Computed values

We ran r2SCAN+U on Ba4CaMn2O9 (P321, trigonal) and found that its energy separation to the next valence band of the same spin is 0.01 eV.
We ran optB88-vdW on Nb4SnC2S (P-6m2, hexagonal) and found that its density of states within about 0.4 eV of the Fermi energy is 0.464 states/eV per atom.
We ran r2SCAN+rVV10 shifted to the HSE06 gap on MgPu2I6 (C2/m, monoclinic) and found that its calculated optical absorption onset relative to Eg is 0.10 eV, its direct absorption edge (α = 10 μm⁻¹) is 1.21 eV and its ideal solar cell efficiency η (thickness L = 0.5 μm, direct absorption) is 28.7 %.
We ran r2SCAN with HSE06 band edges on Nb3Pt/Ga2AsSb(110) (remark: this method failed its lab check) and found that its n-type barrier height is 0.13 eV and its p-type barrier height is 0.28 eV.
When Ga2InN2Sb (Cm, monoclinic) is calculated with DFT-r2SCAN, the density of states within about 0.2 eV of the Fermi energy is 0.260 states/eV per atom.
We ran DFT-r2SCAN on Hf4CAs2N (P-3m1, trigonal) and found that its mean Bader atomic volume of hafnium is 12.7 Å³, its mean Bader atomic volume of carbon is 14.9 Å³, its mean Bader atomic volume of arsenic is 22.9 Å³ and its mean Bader atomic volume of nitrogen is 13.1 Å³.
When CrVO4-type titanium(III) phosphate is calculated with GW (G0W0@r2SCAN), the calculated band gap is 2.64 eV.
We ran r2SCAN + SOC on negative charge carriers (e⁻) in barium metatantalate (BaTa2O6) (P-31m, trigonal) (remark: The electrons are so heavy that they may hop rather than move in bands, which the calculation assumes) and found that its max. power factor/τ (T = 300 K) is 19 ×10¹⁰ W/(m K² s), its max. power factor/τ (T = 600 K) is 21 ×10¹⁰ W/(m K² s) and its max. power factor/τ (T = 900 K) is 21 ×10¹⁰ W/(m K² s).
When KYSiSe3S (P2_1, monoclinic) is calculated with MACE-MPA-0 (machine-learned potential), the mean atomic volume is 28.3 Å3/atom.
When cubic sodium chlorate is calculated with DFT-r2SCAN, the one-dimensional rms displacement of Na atoms at 0 K is 0.071 Å, the one-dimensional rms displacement of Cl atoms at 0 K is 0.051 Å and the one-dimensional rms displacement of O atoms at 0 K is 0.074 Å.
When the 99Ru nuclear gamma resonance (NGR) spectrum of La3RuAl (P-1, triclinic) is calculated with DFT-r2SCAN, the δ(Ru) relative to metallic Ru is 0.06 mm/s, the ruthenium nuclear quadrupole coupling e²Qq is -0.92 mm/s, the electric field gradient Vzz at Ru is -11.9 ×10²¹ V/m² and the ηQ(Ru) is 0.70.
We ran HSEsol on Na2CuTaS4 (I-42m, tetragonal) and found that its lowest Γ-point phonon frequency excluding acoustic modes (imaginary reported as negative) is 63.18 cm^-1.